We ran r²SCAN+D3(BJ)-ATM on Ca6SeTe3S2 [C2] and found that its formation enthalpy is -2.17 eV per atom.
We ran r²SCAN on a K2LiScCl6(100) slab [I4/m] (d_slab = 6.9 Å) and found that its surface ionization potential (IP) is 6.76 eV.